DFT results

With hybrid DFT (HSE06), we obtain for AgCu5Ni2 (C2/m) (+2% biaxial strain in (010), no Poisson relaxation) a calculated bandgap of 0.00 eV.

Calculations on Sr3AlN3 (P63/m) with hybrid DFT (HSE06) yield a calculated bandgap of 1.41 eV.

Calculations on Br6Cu2Fe (C2/c) with hybrid DFT (HSE06) yield a calculated bandgap of 0.41 eV.

Calculations on the (1 1 0) surface of Pd2TiZn3 (P4mm) (6.7 Å thin film) with hybrid DFT (HSE06) yield a calculated bandgap of 0.00 eV.

With TASK, we obtain for CrNV (P31m) (periodic 1/1 multilayer) a calculated bandgap of 0.00 eV.

Calculations on Hg3Mg2Se8Zn3 (P3m1) (at the lattice parameters of Mg2Hg3Zn3S8) with B1WC yield a calculated bandgap of 1.04 eV.

With HSE06+D3(BJ), we obtain for Br3Pd (C2/m) a calculated bandgap of 0.00 eV.

With hybrid DFT (HSE06), we obtain for Ag2AsOF5 (Imm2) a calculated bandgap of 3.28 eV.